Calculated properties

| formula | symmetry | system | theory | remark | result | observed |
|---|---|---|---|---|---|---|
| Si (silicon) | C2/m | +1.5% biaxial strain in the (001) plane | r²SCAN | - | lattice parameter a 14.04 Å; cell length b 3.906 Å; lattice parameter c 6.276 Å; crystallographic density Dx 2.185 g/cm^3; average distance from each atom to its closest neighbor 2.345 Å; distance from silicon to the closest atom in its first coordination shell 2.314 Å | unstrained Si (cubic, Fd-3m): density = 2.33 g/cm³ (298 K) |
| Fe2(PO4)Cl | C2/c | - | r2SCAN+U shifted to the HSE06 gap | - | refractive index at 589 nm for light polarized along b 1.79; principal refractive index at 589 nm (axis inclined 9° to c) 1.80; n(589 nm) nearly ⊥ bc 1.85 | - |
| CaRh3Sn2 | P6/mmm | - | r²SCAN | - | orbital-resolved DOS at EF for Ca 3d (eV⁻¹ per Ca atom) 0.11; orbital-resolved DOS at EF for Rh 4d (eV⁻¹ per Rh atom) 0.49; orbital-resolved DOS at EF for Sn 5s (eV⁻¹ per Sn atom) 0.033; orbital-resolved DOS at EF for Sn 5p (eV⁻¹ per Sn atom) 0.29 | - |
| In0.4375Ga0.5625Sb/In0.125Al0.75Ga0.125Sb on In0.375Ga0.625Sb(001) | - | - | HSE06 with spin–orbit coupling | - | CBO (In0.125Al0.75Ga0.125Sb relative to In0.4375Ga0.5625Sb) 0.740 eV; VBO (In0.4375Ga0.5625Sb relative to In0.125Al0.75Ga0.125Sb) 0.322 eV; computed energy gap of In0.4375Ga0.5625Sb 0.251 eV; computed energy gap of In0.125Al0.75Ga0.125Sb 1.313 eV | - |
| LaF3 (lanthanum trifluoride) | Pnma | - | r²SCAN | - | E_hull 12 meV atom⁻¹; cohesive energy of the solid 6.14 eV per atom; crystallographic density Dx 5.69 g/cm^3 | LaF3 (P-3c1): cohesive energy = 6.13 eV per atom (heats of formation); LaF3 (hexagonal, P-3c1): density = 5.9 g/cm³ (298 K) |
| Sc6Pd5Au | Cmmm | - | r²SCAN | - | color coordinate L* 70; a* (CIELAB colour) 11; b* 28; C* value in CIELAB color space 30 | - |
| LiPtGa2 | Fm-3m | - | r²SCAN | - | unscreened free-carrier plasma energy ħω_p 7.31 eV; lowest-energy plasmon 13.92 eV; −Re(ε)/Im(ε) at a wavelength of 633 nm 0.61; solar energy absorption of an opaque layer 33 %; T_vis of a 10 nm film 42 %; average imaginary part of the interband relative permittivity (800–2500 nm) 17 | - |
| Pb2Bi2STe4 | R3m | - | HSE | - | computed bandgap energy 0.55 eV | - |
| ZrSb4O12 | I4/mmm | - | r²SCAN | - | average Bader charge of Zr 2.73 e; average Bader charge of Sb 3.17 e; average Bader charge of O -1.28 e | - |
| Cd6InSb4I3 | I-4m2 | - | G0W0 with spin-orbit coupling | - | computed bandgap energy 0.95 eV | - |
| YFe3(BO3)4 (yttrium iron borate) | P3_121 | - | r2SCAN+U | - | ratio of bulk to shear moduli (K/G) 2.38; speed of longitudinal sound waves 7.89 km/s; transverse sound velocity 4.09 km/s; mean acoustic wave velocity 4.58 km/s; Debye characteristic temperature 635 K; minimum lattice thermal conductivity κ_min 1.9 W/(m K) | - |
| CaInF5 | C2/c | fluorine monovacancy, site 8f at 0.24 0.03 0.63 | DD-RSH-CAM | further charges may be stable | charge-state transition level (+/0) referenced to the VBM 8.80 eV; charge-state transition level (+/0) under the CBM 2.91 eV; charge-state transition level (0/-) referenced to the VBM 9.14 eV; charge-state transition level (0/-) under the CBM 2.57 eV | - |
| LaGaZn | C2/m | on the lattice of LaGaAl | GGA-PBEsol | - | electron-phonon interaction constant lambda 0.836; electron MFP at room temperature 2.457 nm | - |
| Ni2TaAl | P63/mmc | - | r²SCAN | - | ε′(633 nm) 21; ε2 at 633 nm 17 | - |
| CdBeS2 | I-42d | interstitial Be, in the growth that favours it most | r2SCAN with HSE06 band edges | further charges may be stable | formation energy with the Fermi level at midgap 2.22 eV | - |
| Sr6InRu2O12 | C2/m | - | r²SCAN | has imaginary modes; without LO-TO splitting | highest optical phonon frequency at Γ 792 cm-1 | - |